First-principles data

| crystal | space group | method | result | experiment |
|---|---|---|---|---|
| K2Pb2Te3 | I2_13 | r2SCAN+rVV10 | shear modulus 12 GPa; Young's modulus 30 GPa | - |
| BaNiF6 | R-3m | r2SCAN+U | shear modulus 26 GPa; Young's modulus 67 GPa | - |
| CdZn2Te3 | Cc | r2SCAN+rVV10 | shear modulus 20.4 GPa; Young's modulus 53.7 GPa; Poisson ratio 0.32; density 5.75 g/cm³; hydrostatic bulk modulus 48.7 GPa; universal anisotropy index 0.77 | - |
| CoPt | P63/mmc | r2SCAN | shear modulus 99 GPa; Young's modulus 260 GPa | CoPt (phase not stated): Young's modulus 196.13 GPa (tempered after quenching, partly ordered) |
| Tb2Mn3Si5 | P4/mnc | r2SCAN | shear modulus 90.7 GPa; Young's modulus 212 GPa; Poisson ratio 0.17; density 6.64 g/cm³; hydrostatic bulk modulus 106 GPa; universal anisotropy index 0.02 | - |
| BaMgPd2 | R-3m | r2SCAN | shear modulus 21.4 GPa; Young's modulus 55.2 GPa; Poisson ratio 0.29; density 6.18 g/cm³; hydrostatic bulk modulus 43.3 GPa; universal anisotropy index 0.53 | - |
| ZrTe2S | P2_1/m | r2SCAN+D4 | shear modulus 13 GPa; Young's modulus 33 GPa | - |
| Pt5Sn2 | P4/mmm | r2SCAN | shear modulus 65.3 GPa; Young's modulus 176 GPa; Poisson ratio 0.35; density 16.4 g/cm³; hydrostatic bulk modulus 193 GPa; universal anisotropy index 0.50 | - |
| AgTe7 | C2 | r2SCAN+rVV10 | shear modulus 15 GPa; Young's modulus 38 GPa | - |
| FeRhPtCu | F-43m | r2SCAN | shear modulus 80.6 GPa; Young's modulus 215 GPa; Poisson ratio 0.34; density 13 g/cm³; hydrostatic bulk modulus 220 GPa; universal anisotropy index 2.3 | - |
| CuC10N2H6I4Cl2 | P-1 | r2SCAN+rVV10 | shear modulus 5.2 GPa; Young's modulus 13.7 GPa; Poisson ratio 0.31; density 3.04 g/cm³; hydrostatic bulk modulus 9.9 GPa; universal anisotropy index 4.8 | - |
| Sc2FeAgC | P4/mmm | r2SCAN | shear modulus 67.8 GPa; Young's modulus 171 GPa; Poisson ratio 0.26; density 5.61 g/cm³; hydrostatic bulk modulus 117 GPa; universal anisotropy index 0.76 | - |
| Mg2Ni3Ga | P6_3/mmc | r2SCAN | shear modulus 65.8 GPa; Young's modulus 168 GPa; Poisson ratio 0.28; density 6.04 g/cm³; hydrostatic bulk modulus 126 GPa; universal anisotropy index 0.16 | - |
| Ca3MgAu4 | P4/mmm | r2SCAN | shear modulus 23.0 GPa; Young's modulus 61.4 GPa; Poisson ratio 0.33; density 8.80 g/cm³; hydrostatic bulk modulus 61.8 GPa; universal anisotropy index 0.19 | - |
| NbPd6Zn | P4/mmm | r2SCAN | shear modulus 74.2 GPa; Young's modulus 197 GPa; Poisson ratio 0.33; density 11.1 g/cm³; hydrostatic bulk modulus 187 GPa; universal anisotropy index 0.76 | - |
| FeTi6S12 | C2/m | r2SCAN | shear modulus 40.2 GPa; Young's modulus 96.5 GPa; Poisson ratio 0.20; density 3.43 g/cm³; hydrostatic bulk modulus 49.6 GPa; universal anisotropy index 1.1 | - |
| Mn6AlSi | C2/m | r2SCAN | shear modulus 66 GPa; Young's modulus 160 GPa | - |
| BiIn2SbO8 | Cmmm | r2SCAN | shear modulus 74.8 GPa; Young's modulus 196 GPa; Poisson ratio 0.31; density 7.43 g/cm³; hydrostatic bulk modulus 166 GPa; universal anisotropy index 2.1 | - |
| Ba2MnZrSe5 | Cmc2_1 | r2SCAN+rVV10 | shear modulus 22.4 GPa; Young's modulus 57.2 GPa; Poisson ratio 0.28; density 5.36 g/cm³; hydrostatic bulk modulus 42.0 GPa; universal anisotropy index 0.51 | - |
| C12H10Li2N4O10 | P2_1/m | r2SCAN+rVV10 | shear modulus 14.4 GPa; Young's modulus 37.3 GPa; Poisson ratio 0.30; density 1.87 g/cm³; hydrostatic bulk modulus 25.6 GPa; universal anisotropy index 7.6 | - |
| BaZn3Ge2 | C2/m | r2SCAN | shear modulus 23.9 GPa; Young's modulus 62.8 GPa; Poisson ratio 0.31; density 6.32 g/cm³; hydrostatic bulk modulus 56.4 GPa; universal anisotropy index 0.68 | - |
| La2Sc2Sn2O | I4/mmm | r2SCAN | shear modulus 45.0 GPa; Young's modulus 113 GPa; Poisson ratio 0.25; density 6.03 g/cm³; hydrostatic bulk modulus 74.9 GPa; universal anisotropy index 0.63 | - |
| TaRu2P | Pnma | r2SCAN | shear modulus 147 GPa; Young's modulus 375 GPa; Poisson ratio 0.27; density 12.3 g/cm³; hydrostatic bulk modulus 276 GPa; universal anisotropy index 0.25 | - |
| LaSc3Te6 | P2_1/m | r2SCAN+rVV10 | shear modulus 26.2 GPa; Young's modulus 67.8 GPa; Poisson ratio 0.29; density 5.76 g/cm³; hydrostatic bulk modulus 53.9 GPa; universal anisotropy index 0.22 | - |
| Mg6AgAl | I4/mmm | r2SCAN | shear modulus 19.0 GPa; Young's modulus 50.3 GPa; Poisson ratio 0.32; density 2.83 g/cm³; hydrostatic bulk modulus 47.1 GPa; universal anisotropy index 3.6 | - |
| LaRh2As | Pnma | r2SCAN+rVV10 | shear modulus 41 GPa; Young's modulus 112 GPa | - |
| ScPtGa | Pnma | r2SCAN | shear modulus 37.6 GPa; Young's modulus 103 GPa; Poisson ratio 0.37; density 9.93 g/cm³; hydrostatic bulk modulus 128 GPa; universal anisotropy index 1.1 | - |
| YSc2Pd4Ga | R-3m | r2SCAN | shear modulus 29.2 GPa; Young's modulus 79.7 GPa; Poisson ratio 0.36; density 7.73 g/cm³; hydrostatic bulk modulus 94.4 GPa; universal anisotropy index 0.77 | - |
| rock-salt CaSe | - | r2SCAN+rVV10 | shear modulus 37.3 GPa; Young's modulus 90.9 GPa; Poisson ratio 0.22; density 3.83 g/cm³; hydrostatic bulk modulus 53.9 GPa; universal anisotropy index 0.38 | density 3.82 g/cm³, bulk modulus 52 GPa (298 K, isothermal) |
| SrPd | Pnma | r2SCAN | shear modulus 20.3 GPa; Young's modulus 52.6 GPa; Poisson ratio 0.30; density 5.93 g/cm³; hydrostatic bulk modulus 43.4 GPa; universal anisotropy index 0.35 | - |
| Ca2Ta2O7 | Cmcm | r2SCAN | shear modulus 75.3 GPa; Young's modulus 193 GPa; Poisson ratio 0.29; density 6.26 g/cm³; hydrostatic bulk modulus 147 GPa; universal anisotropy index 0.72 | - |
| Tl7Sb2 | Im-3m | r2SCAN+rVV10 | shear modulus 9.6 GPa; Young's modulus 26.1 GPa; Poisson ratio 0.36; density 10.4 g/cm³; hydrostatic bulk modulus 32.1 GPa; universal anisotropy index 0.30 | density 10.67 g/cm³ (single crystal, X-ray diffraction) |